| crystal | symmetry | system | theory | remark | result |
|---|---|---|---|---|---|
| Ca<sub>2</sub>P<sub>2</sub>Se<sub>6</sub> | R-3 | at T = 600 K | r2SCAN+rVV10 | - | phonon frequency below which 50% of the heat is carried for a grain size of 100 nm 43 cm^-1; phonon frequency below which 90% of the heat is carried for a grain size of 100 nm 107 cm^-1 |
| mercury lead sulfide (HgPbS<sub>2</sub>) | P-4m2 | at 1 GPa | HSE06 | - | softest optical mode frequency at q = 0 (negative if unstable) 19.81 cm^-1 |
| hexagonal Mn<sub>3</sub>Sn | - | - | PBEsol | - | E<sub>f</sub> 0.11 eV per atom |
| Ac-Ir compound AcIr | Cmcm | - | PBEsol+DMFT at 600 K with a fixed double counting, paramagnetic | - | theoretical paramagnetic-phase band gap from dynamical mean-field theory 0.0 eV; DMFT mass enhancement 1.07; DMFT-calculated electronic heat capacity coefficient per f.u. 1.4 mJ/(mol K²); instantaneous local moment from dynamical mean-field theory 1.258 Bohr magnetons; DMFT local moment m<sub>loc</sub> on long timescales 0.04 Bohr magnetons |
| Nb-Rh-Pt-Zn compound NbRhPtZn | I-4m2 | neutral Rh-on-Zn antisite, pure-element reservoirs, 32-atom supercell | PET-OMat-S (machine-learned potential) | - | formation energy E<sub>f</sub> -0.31 eV |
| Pt3Al2 | P63/mmc | - | PET-OMat-S (machine-learned potential) | - | E<sub>f</sub> -0.86 eV per atom |
| K<sub>2</sub>Cu<sub>2</sub>SeS | C2/m | - | r2SCAN0 | doubtful: it includes the strain energy of another functional's geometry | enthalpy of mixing ΔH<sub>mix</sub> from the P63/mmc end members KCuSe and KCuS 2.634 meV atom⁻¹ |
| RbNbB<sub>2</sub>O<sub>6</sub> | Pmn2<sub>1</sub> | - | r2SCAN | - | hydrostatic pressure coefficient of the energy gap -17.9 meV/GPa; theoretical volume deformation potential of the band gap a<sub>V</sub> 0.84 eV; theoretical dE_g^dir/d ln V 0.45 eV; incompressibility K 47.1 GPa |
| Zn<sub>2</sub>SiO<sub>4</sub> phase II | - | Re atom occupying a Si lattice site, 1 out of 4 | LDA | doubtful: the moment doesn't fit the electron count, so bands are partly filled on this k-mesh | total spin moment m<sub>s</sub> of the cell 1.263 Bohr magnetons; maximum local spin moment 0.970 Bohr magnetons |
| Pr-Pd-In compound Pr<sub>2</sub>Pd<sub>2</sub>In | P4/mbm | - | r2SCAN | - | 450 nm reflectance 48 %; 550 nm reflectance 48 %; 633 nm reflectance 49 %; 650 nm reflectance 51 % |
| (10-11) WC-type MoC surface | - | terminated by C over Mo and, on the other side, terminated by Mo over C | r2SCAN | - | surface energy γ̄ (mean of top and bottom surfaces) 3.52 J m⁻²; azimuthally averaged mean surface stress (tensile > 0) 4.4 N/m |
| hafnium oxide (HfO<sub>2</sub>) | - | Sn diffusing interstitially, polar orthorhombic, net charge 0 | HSE06 | this method missed its lab check | energy barrier to migration along [1 0 0] 1.54 eV |
| yttrium tantalum oxide (YTaO<sub>4</sub>) | I4<sub>1</sub>/amd | - | PBEsol | - | polarization-averaged long-wavelength refractive index 1.988; signed birefringence (n<sub>ε</sub> − n<sub>ω</sub>) 0.136 |
| cobalt vanadium telluride (Co<sub>2</sub>VTe<sub>6</sub>) | C2/m | - | r2SCAN+rVV10 | - | NN Co–Te separation 2.54 Å; NN V–Te separation 2.68 Å |
| La-Rh-In compound La<sub>4</sub>RhIn<sub>12</sub> | Im-3m | - | r2SCAN | - | modulus of elasticity in shear 40.2 GPa; Young's modulus 99.5 GPa; Poisson's coefficient ν 0.24; calculated density 7.71 g/cm³; incompressibility K 63.4 GPa; universal elastic anisotropy index 0.00 |
| Sr<sub>5</sub>Ca<sub>3</sub>CoFe<sub>7</sub>O<sub>24</sub> | Cm | - | r2SCAN+U | - | number of electrons in occupied 3d states per Co atom 6.7; occupied Co 3d band center relative to the Fermi level -5.37 eV; number of electrons in occupied 3d states per Fe atom 5.6; occupied Fe 3d band center relative to the Fermi level -6.10 eV; number of electrons in occupied 2p states per O atom 5.1; occupied O 2p band center relative to the Fermi level -2.72 eV |
| scandium indium nitride (Sc<sub>2</sub>InN<sub>3</sub>) | Immm | at 15 GPa | r2SCAN | - | volume 11.1 Å³ per atom |
| defect chalcopyrite ZnGa<sub>2</sub>Te<sub>4</sub> | - | interstitial H, growth conditions giving the lowest defect formation energy | r2SCAN+rVV10 with HSE06 band edges | - | defect formation energy at mid-gap 1.85 eV |
| Fe<sub>3</sub>Cr<sub>2</sub>Sb(PO<sub>4</sub>)<sub>6</sub> | P1 | - | r2SCAN+U | - | elastic stiffness C44 56.7 GPa; elastic stiffness C55 54.1 GPa; elastic stiffness C66 53.4 GPa; elastic stiffness C14 -5.0 GPa; elastic stiffness C15 -8.3 GPa; elastic stiffness C16 -2.5 GPa |
| V<sub>2</sub>(PO<sub>4</sub>)F | I4<sub>1</sub>/amd | double counting: following, bands: pbesol, kelvin: 600 | PBEsol+DMFT at 600 K, paramagnetic | - | E<sub>g</sub> (DMFT, paramagnetic) 3.9 eV; maximum persistent local moment μ<sub>loc</sub> (one Cartesian component, paramagnetic DMFT) 2.95 Bohr magnetons; largest instantaneous local magnetic moment along one axis from DMFT 2.99 Bohr magnetons |
| Ca2NiPtO6 | C2/m | - | HSE06 | - | theoretical band gap in one spin channel 3.56 eV |
| Ca<sub>4</sub>Bi<sub>2</sub>O(001) [I4/mmm] with a Ru(0001) [P6<sub>3</sub>/mmc] overlayer | - | - | r2SCAN+rVV10 | - | shortest nearest-neighbor distance across the interface 2.82 Å; interface dipole 2.22 eV |
| magnesium zinc sulfide (MgZnS<sub>2</sub>) | Pmc2<sub>1</sub> | - | r2SCAN | - | average Mg vibrational frequency ω<sub>av</sub> 264 cm^-1; average Zn vibrational frequency ω<sub>av</sub> 145 cm^-1; average S vibrational frequency ω<sub>av</sub> 255 cm^-1 |
| Sr-Au-In-Al compound SrAu<sub>4</sub>In<sub>2</sub>Al | R-3m | - | r2SCAN | - | g(E<sub>F</sub>) 0.30 per eV per atom |
| Ta-W compound Ta<sub>5</sub>W | Cmmm | (010) facet, 13.9 Å thick | r2SCAN | - | vacuum work function 4.86 eV |
| Sr-Rh-Ag compound SrRhAg | Imma | - | r2SCAN | - | g(E<sub>F</sub>) 0.71 per eV per atom |
| niobium phosphide (Nb<sub>3</sub>P<sub>2</sub>) | Pnma | - | r2SCAN | - | unscreened intraband plasma energy 3.06 eV; lowest bare plasma energy over all polarisations 3.00 eV; lowest volume plasmon energy E<sub>p</sub> 20.89 eV; opaque-surface solar absorptance α<sub>sol</sub> 42 %; T<sub>vis</sub> of a 10 nm film 21 %; width of the photon-energy range with hyperbolic dispersion 0.00 eV |
| orthorhombic Ba(H<sub>2</sub>PO<sub>4</sub>)<sub>2</sub> | - | - | r2SCAN shifted to the HSE06 gap | - | static refractive index n(0) 1.57; clamped-ion dielectric permittivity ε(∞) 2.48; n(589 nm) 1.58; long-wavelength birefringence 0.057; birefringence at a wavelength of 589 nm 0.059; Abbe coefficient 83 |
| Ba2CaAg2 | P4/mbm | neutral Ba vacancy, Ba-rich | r2SCAN | - | unrelaxed defect formation energy 1.92 eV |
| Zn2SnSiAs4 | I-4 | - | r2SCAN | - | elastic stiffness C11 106 GPa; elastic stiffness C12 49.1 GPa; elastic stiffness C13 50.9 GPa; elastic stiffness C33 105 GPa; elastic stiffness C44 53.4 GPa; elastic stiffness C66 52.0 GPa |
| gadolinium molybdenum oxide (Gd<sub>2</sub>MoO<sub>6</sub>) | I-42m | - | r2SCAN | - | orientationally averaged effective hole mass (harmonic average) 2.304 m_0; maximum local spin moment 6.753 Bohr magnetons |
| BaPrMn2O6 | P4/mmm | - | r2SCAN+U | - | average partial charge on barium by Bader partitioning 1.57 e; average partial charge on praseodymium by Bader partitioning 2.25 e; average partial charge on manganese by Bader partitioning 1.90 e; average partial charge on oxygen by Bader partitioning -1.27 e |